DFT results

Formula & Space group & Case & Theory & Result \\
\hline
trigonal ScCuZnP$_{2}$ & P3m1 & temperature: 300 & Boltzmann equation in the hybrid HSE06 & direction-averaged lattice thermal conductivity κ$_{lat}$ at room temperature from the HSE06 phonon BTE 4.24 W/(m·K); HSE06 Boltzmann-transport lattice thermal conductivity κ$_{l}$ along the poorest-conducting direction at room temperature 3.06 W/(m·K); κ$_{L}$,max/κ$_{L}$,min at room temperature (HSE06, BTE) 1.58; HSE06-BTE average phonon linewidth normalized by frequency at room temperature 2.26 %; fractional contribution of the wave-like channel to κ$_{ph}$ at room temperature (BTE, HSE06 force constants) 3.12 % \\
SrCaSeS & R3m & - & r2SCAN+rVV10 & calculated direct gap E$_{g}$^dir 3.25 eV \\